DFT results

Compound  Symmetry  Theory  Enthalpy of formation [eV/atom]
monoclinic InGaO3  C2/c, no. 15  r2SCAN meta-GGA  -2.0